DFT (PBE) run on zinc-blende SiGe [F4̄3m] finished: cell volume V = 175.6 Å³, number of formula units Z = 4
DFT (PBEsol) run on Mn2CoNi [Pmmm] finished: cell volume (Z = 1) = 42.38 Å³
DFT (PBEsol) run on Ti₃Pd₃Ge₂Si [P6̄2m] finished: unit cell volume (9 atoms) = 134.4 Å³, volume per atom = 14.93 Å³
DFT (PBE) run on PbMg₂S₂Se [P3m1] finished: cell volume V (Z = 1) = 169.5 Å³
r2SCAN meta-GGA run on Cu₂Zn(SO₃)₂·2H₂O [P2₁/c] finished: unit-cell volume (34 atoms) = 351.9 Å³, volume per atom = 10.35 Å³
HSE06 hybrid DFT run on CdHgZn₄S₄Se₂ [Cm] finished: unit cell volume (Z = 2) = 545.1 Å³
rVV10 run on AuCl [Cmme] finished: conventional cell volume = 201.4 Å³, number of atoms in the cell = 8
r²SCAN+U run on CaNi₂F₆ [P3̄1m] finished: unit cell volume (9 atoms) = 114.2 Å³, volume per atom = 12.69 Å³